Formula & Space group & Functional & Unit-cell volume (4 atoms) [Å³] \\
\hline
PdAuSn₂ & P3̄m1, #164 & DFT-PBE & 88.13 \\
CoNiAl₂ & P4/mmm, #123 & EAM (force field) & 52.75 \\